First-principles data

Calculations on CoNiSi (F-43m, #216) with r²SCAN (remark: doubtful) yield a unit-cell volume of 152.6 Å³, a number of atoms in the cell of 12 and a volume per atom of 12.72 Å³.
Calculations on NaGeAs (R3m, #160) with r²SCAN yield a unit-cell volume (hexagonal axes, 9 atoms) of 210.8 Å³.
With PET-MAD-S 1.6 (machine-learned potential), we obtain for Cd4Hg2SeSTe4 (C2, #5) a unit-cell volume (Z = 2) of 781.5 Å³ and a volume per atom of 32.56 Å³.
Calculations on LiAu (R-3m, #166) with GGA-PBE yield a unit-cell volume (hexagonal axes) of 91.25 Å³ and a number of formula units Z of 3.
Calculations on RbCoMn3O8 (R3m, #160) with r2SCAN+rVV10 yield a unit-cell volume (hexagonal axes, 39 atoms) of 556.1 Å³.
Calculations on MgIn2 (Cm, #8) with GGA-PBEsol yield a unit-cell volume (12 atoms) of 287.5 Å³.
With PET-OMAD-S (machine-learned potential), we obtain for SrPd2As2 (Fmmm, #69) a unit-cell volume (Z = 4) of 389.4 Å³.
Calculations on Ca4Ir4RuAu3 (P2/m) with GGA-PBEsol yield a unit-cell volume (Z = 1) of 221.5 Å³.